Q: What does an optimally tuned hybrid with spin-orbit coupling give for MgSnP₂ (I4̄2d)?
A: The calculated Eg is 2.2 eV.

Q: What does DFT (PBEsol) give for Ba₈PdPtP₂ (C2/m)?
A: The calculated Eg is 0.0 eV.